Compound & Symmetry & Method & Highest Γ-point phonon frequency including LO–TO splitting [1/cm] \\
\hline
monoclinic BaAgS$_2$O$_8$ & C2/m, No. 12 & r2SCAN, with HSE06's ε∞ & 1263 \\
tetragonal V$_2$Ni$_2$SrO$_8$ & I4$_1$cd, No. 110 & r2SCAN+U, with HSE06's ε∞ & 934 \\
orthorhombic MnNaK$_2$O$_4$ & Fddd, No. 70 & r2SCAN+U, with HSE06's ε∞ & 863 \\